bcc aluminium / r2SCAN / conventional cell volume 32.29 Å³ / number of atoms in the cell 2